Computed values

r2SCAN meta-GGA gives Ni<sub>4</sub>TiZn (F-43m) a mean Bader basin volume (Ti) of 9.9 Å³, a mean Bader basin volume (Ni) of 12.2 Å³ and a mean Bader basin volume (Zn) of 12.5 Å³.
r2SCAN meta-GGA predicts that CaNpO<sub>6</sub>Pt (P-31c) has a mean Bader basin volume (Ca) of 12.2 Å³, a mean Bader basin volume (Pt) of 12.5 Å³, a mean Bader basin volume (Np) of 14.1 Å³ and a mean Bader basin volume (O) of 14.3 Å³.
r2SCAN meta-GGA gives Ni2In-type MnCoSi (P63/mmc) a mean Bader basin volume (Mn) of 10.0 Å³, a mean Bader basin volume (Co) of 12.3 Å³ and a mean Bader basin volume (Si) of 12.5 Å³.
r2SCAN meta-GGA predicts that IrNa<sub>2</sub>O<sub>4</sub>Rb<sub>2</sub> (P2<sub>1</sub>/c) has a mean Bader basin volume (Rb) of 24.9 Å³, a mean Bader basin volume (Na) of 8.3 Å³, a mean Bader basin volume (Ir) of 21.1 Å³ and a mean Bader basin volume (O) of 16.1 Å³.
r2SCAN meta-GGA gives HfIn<sub>2</sub>Sc (Cmmm) a mean Bader basin volume (Sc) of 13.4 Å³, a mean Bader basin volume (Hf) of 19.5 Å³ and a mean Bader basin volume (In) of 27.0 Å³.
r2SCAN meta-GGA predicts that CuLiO (I4/mmm) has a mean Bader basin volume (Li) of 3.0 Å³, a mean Bader basin volume (Cu) of 17.3 Å³ and a mean Bader basin volume (O) of 13.4 Å³.
r2SCAN meta-GGA predicts that Al<sub>4</sub>CoCuNi<sub>2</sub> (R-3m) has a mean Bader basin volume (Co) of 18.3 Å³, a mean Bader basin volume (Ni) of 18.3 Å³, a mean Bader basin volume (Cu) of 16.8 Å³ and a mean Bader basin volume (Al) of 6.0 Å³.
r2SCAN meta-GGA gives Hf<sub>2</sub>Mn<sub>7</sub> (C2) a mean Bader basin volume (Hf) of 15.4 Å³ and a mean Bader basin volume (Mn) of 15.6 Å³.
r2SCAN meta-GGA predicts that GeS<sub>5</sub>Sc<sub>6</sub> (C2/m) has a mean Bader basin volume (Sc) of 10.9 Å³, a mean Bader basin volume (Ge) of 28.3 Å³ and a mean Bader basin volume (S) of 25.1 Å³.
r2SCAN meta-GGA predicts that ScHfW4 (F-43m) has a mean Bader basin volume (Sc) of 10.7 Å³, a mean Bader basin volume (Hf) of 15.0 Å³ and a mean Bader basin volume (W) of 20.9 Å³.
r2SCAN meta-GGA predicts that AsLaPd<sub>2</sub>Sb (P4/nmm) has a mean Bader basin volume (La) of 22.6 Å³, a mean Bader basin volume (Pd) of 20.0 Å³, a mean Bader basin volume (Sb) of 24.6 Å³ and a mean Bader basin volume (As) of 19.7 Å³.
r2SCAN+rVV10 predicts that La<sub>4</sub>SSb<sub>3</sub> (P2/c) has a mean Bader basin volume (La) of 24.2 Å³, a mean Bader basin volume (Sb) of 43.3 Å³ and a mean Bader basin volume (S) of 32.8 Å³.
r2SCAN meta-GGA predicts that F<sub>3</sub>Ga (Fd-3m) has a mean Bader basin volume (Ga) of 6.4 Å³ and a mean Bader basin volume (F) of 14.2 Å³.
r2SCAN meta-GGA predicts that CuNiS<sub>2</sub> (Pmn2<sub>1</sub>) has a mean Bader basin volume (Cu) of 12.4 Å³, a mean Bader basin volume (Ni) of 10.3 Å³ and a mean Bader basin volume (S) of 19.0 Å³.
r2SCAN+U predicts that BaF<sub>6</sub>Ni<sub>2</sub> (P-31m) has a mean Bader basin volume (Ba) of 26.0 Å³, a mean Bader basin volume (Ni) of 8.8 Å³ and a mean Bader basin volume (F) of 15.2 Å³.
r2SCAN meta-GGA gives Cu<sub>4</sub>Sc<sub>5</sub>Zn (P4/mmm) a mean Bader basin volume (Sc) of 11.7 Å³, a mean Bader basin volume (Cu) of 22.5 Å³ and a mean Bader basin volume (Zn) of 23.8 Å³.